Computed values

When monoclinic C12H9BrClN3O3 (space group Cc) is calculated with r2SCAN+rVV10 shifted to the HSE06 gap, the refractive index at long wavelengths is 1.85, the electronic permittivity is 3.42, the refractive index at 589 nm is 1.93, the birefringence at long wavelengths is 0.305, the birefringence at 589 nm is 0.390 and the Abbe number is 13.
We ran r2SCAN+rVV10 shifted to the HSE06 gap on triclinic C12H16Br2CuN2O3 (space group P-1) and found that its refractive index at long wavelengths is 1.69, its electronic permittivity is 2.85, its refractive index at 589 nm is 1.72, its birefringence at long wavelengths is 0.152, its birefringence at 589 nm is 0.162 and its Abbe number is 33.
We ran r2SCAN shifted to the HSE06 gap on Ti3W(PO4)6 (space group R3) and found that its refractive index at long wavelengths is 1.86, its electronic permittivity is 3.46, its refractive index at 589 nm is 1.92, its birefringence at long wavelengths is 0.018, its birefringence at 589 nm is 0.022 and its Abbe number is 18.
We ran r2SCAN+rVV10 shifted to the HSE06 gap on orthorhombic Ca2SnTe3 (space group Immm) and found that its refractive index at long wavelengths is 3.26, its electronic permittivity is 10.6, its birefringence at long wavelengths is 0.740, its birefringence at 589 nm is 1.471 and its onset of direct absorption at 1 per μm is 1.62 eV.